We ran r²SCAN+rVV10 on ordered Sb$_{2}$Se$_{2.25}$S$_{0.75}$ (P$\bar{1}$, No. 2) and found that its bulk modulus is 26 GPa. When SmLa2O4Br (P4/mmm) is calculated with MACE-MPA-0 (machine-learned potential), the bulk modulus is 55 GPa. When gamma-MoC (P$\bar{6}$m2, No. 187) is calculated with DFT (r2SCAN), the bulk modulus is 364 GPa. We ran DFT (r2SCAN) on Sm3Ni6Ga2 (Im-3m) and found that its bulk modulus is 103 GPa. We ran DFT (r2SCAN) on CaNi$_{2}$Ge (P6$_{3}$/mmc, No. 194) and found that its bulk modulus is 82 GPa. When FePt$_{3}$ (P6$_{3}$/mmc, No. 194) is calculated with DFT (r2SCAN), the bulk modulus is 244 GPa. We ran DFT (r2SCAN) on MnP4 (Cc) and found that its bulk modulus is 144 GPa. We ran DFT (r2SCAN) on Sc$_{4}$Mo$_{2}$Ga$_{3}$C$_{3}$ (C2/c, No. 15) and found that its bulk modulus is 135 GPa.